Computed values

compound	space group	theory	result
KAg2VBr6	P1	r2SCAN+U+rVV10	volume of the unit cell 282.4 Å³; number of formula units Z 1
Zr2TiZn	Fm-3m, cubic	PBE	conventional cell volume (16 atoms) 311.7 Å³
Sc2TeS	P63/mmc	PBEsol	conventional cell volume 161.6 Å³; number of formula units Z 2
Zr2NiAl3	R-3m, rhombohedral	PBEsol	cell volume V (hexagonal axes) 292.7 Å³; number of atoms in the cell 18
CsLi2Cl3	P-4m2, tetragonal	HISS+SOC	cell volume (6 atoms) 150.7 Å³
Tm4Os7Ge6	Im-3m, cubic	r2SCAN	unit cell volume (34 atoms) 565.8 Å³
HfMo2N2	Immm, orthorhombic	r2SCAN+rVV10	conventional cell volume 119.0 Å³; number of formula units Z 2
Na3ReN3	P21/c, monoclinic	r2SCAN	unit cell volume 420.8 Å³; number of formula units Z 4; volume per atom 15.03 Å³
BaAgAl2	R-3m, rhombohedral	PBEsol	cell volume (hexagonal axes, Z = 3) 312.6 Å³
Cs2CuI3Br	Immm	r2SCAN+rVV10	unit cell volume (14 atoms) 556.2 Å³; volume per atom 39.73 Å³
La2CuSi	P21/m	r2SCAN	conventional cell volume (8 atoms) 206.6 Å³
MgHg2SeTe2	Cm, monoclinic	r2SCAN	unit cell volume (Z = 2) 392.1 Å³
NiPtCuAl3	Pmm2, orthorhombic	PET-OMat-S (machine-learned potential)	unit cell volume (6 atoms) 97.68 Å³; volume per atom 16.28 Å³
β-cristobalite AlPO4	F-43m	r2SCAN+D3(BJ)-ATM	unit cell volume 419.0 Å³; number of formula units Z 4; volume per atom 17.46 Å³
KFeO3	R-3	r2SCAN	cell volume V (hexagonal axes) 393.7 Å³; number of atoms in the cell 30
SrSiAs2	I-42d, tetragonal	PET-MAD-S 1.6+D3(BJ) (machine-learned potential)	unit-cell volume 397.8 Å³; number of atoms in the cell 16